DFT results

At the DFT-r2SCAN level, Co2MoTi3SiGe2 in #6 shows an avg. distance from Si to its 9 NNs of 2.528 Å and an avg. distance from Ge to its 9 NNs of 2.545 Å.